Calculated properties

Formula  Space group  Method  Result
Li7F  R-3m  r²SCAN+rVV10  volume of the conventional unit cell (hexagonal axes) 815.5 Å³; number of atoms in the cell 48
BaBi2O5  Cmcm  r2SCAN  volume of the conventional unit cell (Z = 4) 565.8 Å³; volume per atom 17.68 Å³
InAl(BO3)2  R-3  r2SCAN  volume of the conventional unit cell (hexagonal axes) 273.6 Å³; number of atoms in the cell 30
InAl4AsPSb3  P1  PET-OMAD-S+D3(BJ) (machine-learned potential)  volume of the conventional unit cell 258.2 Å³; number of atoms in the cell 10; volume per atom 25.82 Å³
Na3Y2ScTe6  C2/m  r²SCAN+rVV10  volume of the conventional unit cell 725.8 Å³; number of formula units Z 2
GeHfN2O  Cm  PBEsol  volume of the conventional unit cell (Z = 4) 309.2 Å³; volume per atom 15.46 Å³
Bi14GeTcAs8S12  P3m1  r²SCAN+rVV10  volume of the conventional unit cell 927.4 Å³; number of formula units Z 1
LaNi5Sn  P63/mmc  r2SCAN  volume of the conventional unit cell 413.3 Å³; number of atoms in the cell 28
B11 TiAg  P4/nmm  BLYP  volume of the conventional unit cell 73.68 Å³; number of atoms in the cell 4
K2IBr  P4/mmm  LAK  volume of the conventional unit cell 159.8 Å³; number of formula units Z 1
SO2  Aea2  BEEF-vdW  volume of the conventional unit cell 248.1 Å³; number of atoms in the cell 12
Ca2SnO4  Pbam  rigid-ion Morse (force field)  volume of the conventional unit cell 184.3 Å³; number of atoms in the cell 14; volume per atom 13.16 Å³